ZrTiNbN<sub>3</sub> in Imm2, no. 44 | PBEsol | cell volume (Z = 2) 126.7 Å³ | volume per atom 10.56 Å³
Y<sub>2</sub>O in Fddd, no. 70 | HSE06 | cell volume (Z = 8) 482.9 Å³ | volume per atom 20.12 Å³
TiNiGe<sub>4</sub> in F222, no. 22 | HSE06 | cell volume 374.0 Å³ | number of formula units Z 4 | volume per atom 15.58 Å³
Y<sub>3</sub>Rh<sub>2</sub>ZnAu<sub>2</sub> in Ama2, no. 40 | r2SCAN | cell volume 658.5 Å³ | number of formula units Z 4
Ba<sub>4</sub>Pt in Pm-3m, no. 221 | PBEsol | cell volume (5 atoms) 242.0 Å³ | volume per atom 48.40 Å³
BaPbMgBr6 in P-31c | r²SCAN+rVV10 | cell volume (Z = 2) 631.1 Å³
Be<sub>3</sub>CdTe<sub>4</sub> in Cm, no. 8 | PET-OMAD-S (machine-learned potential) | cell volume (16 atoms) 399.4 Å³
Tb<sub>5</sub>YN<sub>4</sub> in P-3m1, no. 164 | r2SCAN | cell volume (Z = 1) 186.4 Å³
SnSiO<sub>4</sub> in I4<sub>1</sub>/a, no. 88 | rigid-ion Morse (force field) | cell volume 243.5 Å³ | number of formula units Z 4
CaPbCdO<sub>2</sub>Br<sub>2</sub> in Cm, no. 8 | r²SCAN+rVV10 | cell volume 302.3 Å³ | number of formula units Z 2
Y3C in C2/m | optB86b-vdW | cell volume (16 atoms) 398.2 Å³ | volume per atom 24.89 Å³
GaAlPAs in P3m1, no. 156 | PBEsol | cell volume 86.04 Å³ | number of formula units Z 1